Computed values

Y3Ir2 (R-3) by r²SCAN => mean atoms-in-molecules (AIM) basin volume for Y 16.8 Å³, mean atoms-in-molecules (AIM) basin volume for Ir 33.4 Å³
Na2Li2B2O5 (Cmcm), (100) surface, ending in Na2Li2B2O5 over Na2Li2B2O5, from the bulk band edges by r²SCAN => CBM depth below vacuum 0.70 eV
AgPt₅Si (P4/mmm) by r²SCAN => reflectivity for light of wavelength 450 nm 59 %, reflectivity for light of wavelength 550 nm 64 %, reflectivity for light of wavelength 633 nm 64 %, reflectivity for light of wavelength 650 nm 64 %
(BF3)(CF4)2(ClO2F) (P1) by r2SCAN+rVV10 => density 2.29 g/cm³, energy relative to competing phases 35 meV/atom, cohesive energy 4.05 eV per atom
In₂SrP₂ (P6₃/mmc), temperature: 600 K by r2SCAN+rVV10 => lattice thermal conductivity along the a axis within a single 100 nm grain 2.7 W/m-K, b-axis lattice thermal conductivity of a single 100 nm grain 2.7 W/m-K, lattice contribution to the thermal conductivity along c within one grain of size 100 nm 1.8 W/m-K
CrGe (chromium monogermanide) (P2₁3), dilute Ta impurity by r²SCAN (remark: it replaces Cr; with a chemical potential of -0.02 eV for the replaced atom) => solution energy E_sol (elemental solute reference) -0.42 eV
Cr₂AlC(10-10) (P6₃/mmc)/Ta(110) (Im-3m) by r2SCAN+rVV10 => work of separation per unit area 3.48 J/m^2, shortest film–substrate distance 2.20 angstrom, ΔΦ (Cr₂AlC relative to Ta) -0.502 eV
Ca₃Sb₂S₄Te₂ (R-3m), (0001)-plane biaxial strain: -1.5% by r2SCAN+D3(BJ) => E_strained − E_unstrained 3.873 meV/atom, average in-plane normal stress (+ tensile, − compressive) -1.612 GPa